crystal  space group  functional  remark  result
B1 C1 Zr2  Cmcm  MS1  -  unit cell volume (Z = 4) 215.4 Å³
InH2F  P4/mmm  GGA-PBEsol  -  cell volume (Z = 1) 60.57 Å³
B3 In2 P5  Imm2  GGA-PBEsol  -  unit cell volume (20 atoms) 313.6 Å³; volume per atom 15.68 Å³
TlCuO2  R-3m  r²SCAN  -  cell volume V (hexagonal axes) 183.2 Å³; number of formula units Z 3; volume per atom 15.27 Å³
ZnMnO3  R-3  GGA-PBEsol  -  volume of the conventional unit cell (hexagonal axes) 289.2 Å³; number of formula units Z 6
As2 Na1 Sn2  R3̄m  MACE-MPA-0 (machine-learned potential)  -  volume of the conventional unit cell (hexagonal axes, 15 atoms) 394.6 Å³
hexagonal YGaO₃  P6₃cm  r²SCAN  -  volume of the conventional unit cell (30 atoms) 368.7 Å³
N1 Zr2  Pnnm  MACE-MPA-0 (machine-learned potential)  -  volume of the conventional unit cell (Z = 2) 96.94 Å³; volume per atom 16.16 Å³
wurtzite magnesium telluride  -  r²SCAN  -  volume of the unit cell (4 atoms) 135.3 Å³
Al4 Ga3 In1 P8  R3m  PET-OMat-S (machine-learned potential)  -  unit cell volume (hexagonal axes) 1033 Å³; number of formula units Z 3
Cd2 In1 K1 Se2 Te2  Fmm2  r²SCAN  -  cell volume (32 atoms) 1088 Å³
Li1 Na2 O4 V1  Pc  r²SCAN  -  volume of the conventional unit cell 208.5 Å³; number of atoms in the cell 16; volume per atom 13.03 Å³
MnVC2  Amm2  GGA-PBEsol  -  conventional cell volume 63.43 Å³; number of formula units Z 2
SrSnO2  Pmmn  SevenNet-0 (machine-learned potential)  -  cell volume V 182.4 Å³; number of atoms in the cell 8
Na1 P1 Sn1  R3m  r2SCAN+rVV10  -  volume of the unit cell (hexagonal axes, Z = 3) 230.6 Å³; volume per atom 25.62 Å³
β-Ti₃Au  Pm3̄n  revPBE+D3  -  cell volume V 124.5 Å³; number of atoms in the cell 8; volume per atom 15.56 Å³
1T-titanium(IV) sulfide  -  vdW-DF-cx  -  conventional cell volume 55.47 Å³; number of atoms in the cell 3; volume per atom 18.49 Å³
Be7 Mg1 S5 Se3  P3m1  GGA-PBEsol  -  unit-cell volume (Z = 1) 259.7 Å³; volume per atom 16.23 Å³
CdSb  Pbca  HSE  -  volume of the unit cell 470.6 Å³; number of atoms in the cell 16
Al1 Mo1 Rh6  P4/mmm  r²SCAN  -  volume of the unit cell 110.6 Å³; number of atoms in the cell 8; volume per atom 13.83 Å³
Mg3B4  P6/mmm  r²SCAN  -  volume of the unit cell (Z = 1) 80.92 Å³
K2 P1 Pb2 Sb1  P3m1  PET-OMAD-S (machine-learned potential)  -  unit-cell volume (6 atoms) 202.3 Å³
MgIn₂Se₄ (magnesium indium selenide)  P4̄2m  PET-MAD-S 1.6 (machine-learned potential)  -  unit cell volume 200.7 Å³; number of formula units Z 1
Mg3 O1 Si1  Imma  MACE-MPA-0 (machine-learned potential)  doubtful  unit-cell volume 308.9 Å³; number of formula units Z 4; volume per atom 15.44 Å³
Al1 Ga3 N3 P1  Cm  PET-OMat-S (machine-learned potential)  -  volume of the conventional unit cell (16 atoms) 215.9 Å³
In2 Se5 Te1  P1  r2SCAN+rVV10  -  volume of the unit cell (64 atoms) 1907 Å³
Ca2 Li1 P1 Se1  P4/mmm  r²SCAN  -  volume of the conventional unit cell 131.0 Å³; number of atoms in the cell 5
C2 S1 Ti4  Cmcm  r²SCAN  -  conventional cell volume (Z = 4) 344.7 Å³
Al1 Ga2 In1 O6  R3  MACE-MPA-0 (machine-learned potential)  -  cell volume V (hexagonal axes) 312.1 Å³; number of formula units Z 3
Gd2SBr2  R-3m  r2SCAN+rVV10  -  cell volume (hexagonal axes, Z = 3) 400.5 Å³; volume per atom 26.70 Å³
Ir1 Ni1 Ti2  I4/mmm  r²SCAN  -  unit-cell volume 113.1 Å³; number of formula units Z 2; volume per atom 14.14 Å³
Sc2NiAl  P4/mmm  r²SCAN  -  unit cell volume (Z = 1) 69.89 Å³